Simulation summary

[r2SCAN with spin–orbit coupling] Sr4PtZr3O12 [P-1, triclinic]: VB spin splitting = 0.00 meV, linear-in-k valence-band spin-splitting parameter = 0.00 eV Å, spin splitting of the conduction band = 0.00 meV, k-linear conduction-band spin-splitting coefficient = 0.00 eV Å
[DFT-r2SCAN] (11-21)-oriented ScRhAs surface [P-62m, hexagonal], top layer 2 As, then 2 Sc and, on the other side, top layer RhAs, then Sc: mean surface energy γ = 1.19 J/m², isotropic part of the mean tensile surface stress = 1.4 N/m
[DFT-PBEsol] W6Ag [C2/m], (001) surface, 10.5 Å film: work function Φ = 4.29 eV
[HSE06, as a correction to r2SCAN+rVV10] (110)-oriented chalcopyrite lithium gallium telluride surface [I-42d, tetragonal], atoms: as cut: HSE06 depth of the valence band maximum below the vacuum level = 5.45 eV, surface HSE06 electron affinity = 3.03 eV
[DFT-r2SCAN] LaScAu4 [P4/mmm]: interband contribution to ε_2 at 3 eV = 9.4, interband contribution to ε_2 at 5 eV = 12
[r2SCAN with spin–orbit coupling] ZrRhP [Pnma, orthorhombic], electrons (remark: The undoped crystal's own electrons and holes change the coefficient by 10 μV/K or more up to 10²⁰ per cm³ at 300 K, up to 10²⁰ at 600 K and up to 10²¹ at 900 K, and the second set's often at heavier doping and lower temperature too. Those values, of which some even have their sign reversed, hang on the overlap, and on giving electrons and holes the same relaxation time. r2SCAN can close a real gap. HSE06 gives these bands no gap): S at carrier concentration 1e+18 cm⁻³ and T = 300 K = 22 μV K⁻¹, S at carrier concentration 1e+19 cm⁻³ and T = 300 K = 19 μV K⁻¹, S at carrier concentration 1e+20 cm⁻³ and T = 300 K = -15 μV K⁻¹, S at carrier concentration 1e+21 cm⁻³ and T = 300 K = -22 μV K⁻¹
[DFT-r2SCAN] scandium oxysulfide [P-3m1, trigonal], calculated at 300 K: frequency below which phonons contribute 50% of κ_L in 100 nm grains = 158 1/cm, frequency below which phonons contribute 90% of κ_L in 100 nm grains = 298 1/cm
[DFT-PBEsol] BaHTeI [P63mc]: lowest zone-centre optic mode frequency (negative when imaginary) = 28.79 1/cm, mean clamped-ion dielectric constant = 4.431, n_∞ (orientational average) = 2.105, birefringence (n_e − n_o) = -0.069
[DFT-r2SCAN] TaV2PtN [P4/mmm, tetragonal]: bulk modulus B_0 = 242 GPa
[SCAN+rVV10] C10H24Cu2N4O8 [P-1] (remark: not the ground state; doubtful): harmonic average of the effective mass of holes over crystal directions = 3.333 mₑ
[DFT-r2SCAN] strontium orthotellurate [P21/c, monoclinic], calculated at 600 K: a-axis κ_ph within one 100 nm crystallite = 1.1 W/(m K), intragranular κ_lat along the b axis (grain size 100 nm) = 1.1 W/(m K), intragrain lattice thermal conductivity along c for a grain size of 100 nm = 1.2 W/(m K)
[r2SCAN+rVV10] Rb3Hg2Cl5F2 [I4/mmm, tetragonal]: avg. Bader vol. (Rb) = 29.3 Å³, avg. Bader vol. (Hg) = 18.7 Å³, avg. Bader vol. (Cl) = 30.4 Å³, avg. Bader vol. (F) = 20.9 Å³
[vdW-DF-cx] rhombohedral chromium trichloride, Cd_Cr, 1/8 substitution: net magnetic moment of the simulation cell (spin only) = 20 Bohr magnetons, largest atomic spin magnetic moment = 2.928 Bohr magnetons
[EAM (force field)] FeNi9Cu2 [P4/mmm, tetragonal], -1.2% [001] uniaxial strain: elastic strain energy = 0.567 meV/atom, uniaxial stress σ (positive in tension) = -1.330 GPa
[DFT-r2SCAN] CuZn4(TeO3)4Cl2 [P-1, triclinic]: magnetic moment per atom = 0.00 Bohr magnetons per atom
[r2SCAN+rVV10] α-Al(100)/tetragonal Ba2OTe(001) interface: minimum interfacial distance = 2.90 Å, interface dipole potential step ΔV = 1.30 eV
[r2SCAN+rVV10] Nd2BC [C2/m, monoclinic]: average volume per atom = 21.7 Å³ per atom
[DFT-r2SCAN] BaZr2N3 [Immm, orthorhombic]: average volume per atom = 15.8 Å³ per atom
[r2SCAN with spin–orbit coupling] orthorhombic calcium chloride [Pnnm, orthorhombic], holes: peak relaxation-time-normalized power factor at 300 K = 19 ×10¹⁰ W/(m K² s), peak relaxation-time-normalized power factor at 600 K = 33 ×10¹⁰ W/(m K² s), peak relaxation-time-normalized power factor at 900 K = 35 ×10¹⁰ W/(m K² s)
[DFT-r2SCAN] CaRhGe3 [I4mm]: n(Rh 4d) per atom summed over filled states = 8.5, occupied Rh 4d band center relative to the Fermi level = -2.99 eV, n(Ge 4s) per atom summed over filled states = 1.5, occupied Ge 4s band center relative to the Fermi level = -8.44 eV, n(Ge 4p) per atom summed over filled states = 2.8, occupied Ge 4p band center relative to the Fermi level = -3.38 eV
[DFT-r2SCAN] C15 LaOs2: enthalpy of formation = -0.03 eV/atom
[r2SCAN+rVV10] BeCdGe2As4 [I-4, tetragonal]: mass per unit volume = 5.30 g cm⁻³, energy above the convex hull of competing phases = 38 meV/atom, atomization energy per atom = 3.35 eV/atom
[DFT-r2SCAN] lithium gallium nitride [Ia-3, cubic]: square root of the per-axis mean-square displacement (MSD) of Li at 298 K = 0.096 Å, square root of the per-axis mean-square displacement (MSD) of Ga at 298 K = 0.061 Å, square root of the per-axis mean-square displacement (MSD) of N at 298 K = 0.069 Å
[r2SCAN+rVV10] Sr2SbH [P4/nmm, tetragonal], calculated at 300 K: phonon thermal conductivity = 4.2 W/(m K), κ_lat without phonon-isotope scattering = 4.3 W/(m K), phonon thermal conductivity for a grain size of 100 nm = 3.4 W/(m K), lattice contribution to the thermal diffusivity = 3.4 mm²/s, constant-volume heat capacity = 1.25 MJ/(m³ K), heat-capacity-weighted anharmonic linewidth-to-frequency ratio in percent = 1.2